rev-vdW-DF2 gives Pt2GaAl2 (space group P-3m1) a total spin moment per formula unit of 0.00 μB. DFT-r2SCAN gives PbRuO<sub>3</sub> (space group Pm-3m) (remark: another spin order may be lower) a total spin moment per formula unit of 2.24 μB. DFT-r2SCAN predicts that FePd<sub>7</sub>Be<sub>8</sub> (space group Fd-3m) has a total spin moment per formula unit of 0.00 μB. r2SCAN+U+rVV10 gives CsMn<sub>2</sub>PuBr<sub>8</sub> (space group R-3) a total spin moment per formula unit of 0.00 μB. r2SCAN+U+rVV10 gives MnSn2O6 (space group P42/mnm) a total spin moment per formula unit of 3.00 μB. DFT-HSE06 gives ZrSnO<sub>4</sub> (space group Pmmm) a total spin moment per formula unit of 0.00 μB. DFT-r2SCAN gives Fe<sub>4</sub>Co<sub>2</sub>PdNi<sub>3</sub> (space group Amm2) (remark: another spin order may be lower) a total spin moment per formula unit of 17.54 μB. DFT-r2SCAN gives LaRhN (space group P4/mmm) a total spin moment per formula unit of 0.00 μB. r2SCAN+U gives Cu<sub>2</sub>OsSbO<sub>6</sub> (space group R-3) a total spin moment per formula unit of 0.00 μB. r2SCAN+U+rVV10 gives CuFe<sub>2</sub>Cl<sub>8</sub> (space group C2/m) a total spin moment per formula unit of 0.00 μB. DFT-r2SCAN gives Co<sub>6</sub>CuRuAl<sub>4</sub> (space group I4mm) (remark: doubtful: it relaxed to a cell whose proportions differ from the given one's by over 8%; another spin order may be lower) a total spin moment per formula unit of 9.99 μB. DFT-r2SCAN gives Mn<sub>2</sub>SiB<sub>2</sub> (space group Cmmm) a total spin moment per formula unit of 0.00 μB.